Calculated properties

Formula; Space group; Functional; Result
intermetallic Zr5ScFe4Cu2; I4/mmm; PBEsol; "volume of the unit cell (Z = 2) 376.7 Å³; volume per atom 15.69 Å³"
BaSr2InGaSn2; Imm2; PBEsol; unit cell volume (Z = 2) 459.9 Å³
Pb2SnSTe2; Cm; PET-OMat-S (machine-learned potential); "unit cell volume (Z = 2) 382.1 Å³; volume per atom 31.84 Å³"
thallium lead chloride (TlPb2Cl7); P2_1/m; r²SCAN+rVV10; "volume of the unit cell (Z = 2) 552.6 Å³; volume per atom 27.63 Å³"
calcium gold silver germanide (CaAuAgGe2); F222; HSE06; "cell volume 409.6 Å³; number of formula units Z 4"
Ti3NbC2N2; P4mm; PET-OMAD-S (machine-learned potential); volume of the conventional unit cell (Z = 1) 79.38 Å³
intermetallic MnCo3; P6_3/mmc; MACE-MPA-0 (machine-learned potential); "conventional cell volume 89.08 Å³; number of atoms in the cell 8"
lithium magnesium sulfide (Li2Mg2S3); Imm2; r2SCAN; "conventional cell volume 280.7 Å³; number of formula units Z 2"